Computed values

- amorphous TaLaHfOx (Ta:La:Hf = 35:34:31): r2SCAN+rVV10 (remark: a learned potential made the glass) average Born effective charge of Hf 4.90 e, average Born effective charge of La 4.34 e, average Born effective charge of O -2.48 e, average Born effective charge of Ta 5.61 e
- amorphous hafnium aluminum oxide (Al/(Hf+Al) = 0.16): r2SCAN+rVV10 (remark: a learned potential made the glass) average Born effective charge of Al 3.07 e, average Born effective charge of Hf 4.92 e, average Born effective charge of O -2.40 e
- amorphous SiBPOx (Si:B:P = 58:23:19): r2SCAN+rVV10 (remark: a learned potential made the glass) average Born effective charge of B 2.28 e, average Born effective charge of O -1.55 e, average Born effective charge of P 3.37 e, average Born effective charge of Si 3.28 e
- amorphous LaBiHfOx (La:Bi:Hf = 50:39:11): r2SCAN+rVV10 (remark: a learned potential made the glass) average Born effective charge of Bi 3.66 e, average Born effective charge of Hf 4.82 e, average Born effective charge of La 4.20 e, average Born effective charge of O -2.61 e
- amorphous Hf77Ti23 oxide: r2SCAN+rVV10 (remark: a learned potential made the glass) average Born effective charge of Hf 5.14 e, average Born effective charge of O -2.53 e, average Born effective charge of Ti 4.83 e
- amorphous Ge–Te–Se (44 at.% Ge, 12 at.% Te and 44 at.% Se): r2SCAN+rVV10 (remark: a learned potential made the glass) average Born effective charge of Ge 2.19 e, average Born effective charge of Se -1.81 e, average Born effective charge of Te -1.40 e
- amorphous As–Te–Se (23 at.% As, 16 at.% Te and 61 at.% Se): r2SCAN+rVV10 (remark: a learned potential made the glass) average Born effective charge of As 1.81 e, average Born effective charge of Se -0.87 e, average Born effective charge of Te 0.77 e